Computed values

Within r2SCAN+rVV10, WCu2S4 (space group P-42m, no. 111) is found to have a volume of the unit cell (Z = 1) of 150.4 Å³.
Within PBE+U, Nb2Bi2EuO9 (space group Cmc2_1, no. 36) is found to have a volume of the unit cell (Z = 4) of 813.1 Å³.
Within r2SCAN+U, MnSrSiO5 (space group P6_3/mmc, no. 194) is found to have a volume of the unit cell (Z = 4) of 362.9 Å³.
Within r2SCAN+rVV10, CsCl-type RhSc is found to have a volume of the unit cell of 32.74 Å³ and a number of formula units Z of 1.
AlRbP (space group C2/m, no. 12) was studied in DFT (r2SCAN), where its volume of the unit cell (Z = 4) equals 310.6 Å³.
Co2LaGe (space group R-3m, no. 166) was studied in PET-OMat-S (machine-learned potential), where its volume of the unit cell (hexagonal axes, Z = 3) equals 219.3 Å³.
IrFe3CoS13 (space group P2_1, no. 4) was studied in DFT (r2SCAN), where its volume of the unit cell equals 567.4 Å³ and its number of formula units Z equals 2.
Within PBE+U, NiIrSr2O6 (space group I4/m, no. 87) is found to have a volume of the unit cell (Z = 2) of 252.0 Å³.
Ba2Ag2AsBi (space group P-6m2, no. 187) was studied in DFT (r2SCAN), where its volume of the unit cell equals 184.5 Å³ and its number of atoms in the cell equals 6.
Within MACE-MPA-0 (machine-learned potential), W6SrS8 (space group R-3, no. 148) is found to have a volume of the unit cell (hexagonal axes, 45 atoms) of 844.7 Å³.
Within DFT (r2SCAN), Au4SiSb (space group P-1, no. 2) is found to have a volume of the unit cell of 244.4 Å³, a number of formula units Z of 2 and a volume per atom of 20.37 Å³.
Within r2SCAN-L, YbCl2 (space group Pbca, no. 61) is found to have a volume of the unit cell (Z = 8) of 594.2 Å³.
B2 VRu (space group Pm-3m) was studied in DFT (r2SCAN), where its volume of the unit cell (2 atoms) equals 26.63 Å³.
IrSrGe2 (space group Cmcm, no. 63) was studied in DFT (r2SCAN), where its volume of the unit cell (Z = 4) equals 337.9 Å³.
Within TM, InGaTeS5 (space group P1) is found to have a volume of the unit cell of 204.4 Å³ and a number of formula units Z of 1.
Within SevenNet-l3i5 (machine-learned potential), CrTiMo2N4 (space group Imma, no. 74) is found to have a volume of the unit cell of 310.2 Å³, a number of formula units Z of 4 and a volume per atom of 9.693 Å³.